{"compound": "HfZrN2", "space_group": "R-3m", "method": "r²SCAN", "energy above hull [meV/atom]": 50, "cohesive energy [eV/atom]": 7.33, "states at Fermi level [per eV per atom]": 0.31, "unenhanced Sommerfeld coefficient [mJ/(mol K²)]": 2.92, "density [g/cm³]": 10.44, "formation energy with spin-orbit coupling [eV/atom]": -1.917}
{"compound": "NiTe5", "space_group": "#65", "method": "r2SCAN+rVV10", "energy above hull [meV/atom]": 118, "cohesive energy [eV/atom]": 2.91, "states at Fermi level [per eV per atom]": 0.38, "unenhanced Sommerfeld coefficient [mJ/(mol K²)]": 5.34, "density [g/cm³]": 6.57, "formation energy with spin-orbit coupling [eV/atom]": 0.000}
{"compound": "CoRu3Mo4", "space_group": "#139", "method": "PBEsol+DMFT", "electronic heat capacity coefficient γ [mJ/(mol K²)]": 24.064}
{"compound": "non-crystalline Ge0.29Si0.21Te0.42Se0.08", "method": "r2SCAN+rVV10", "remark": "a learned potential made the glass", "vibrational entropy at 300 K [k_B per atom]": 4.79, "zero-point energy [meV/atom]": 29.9}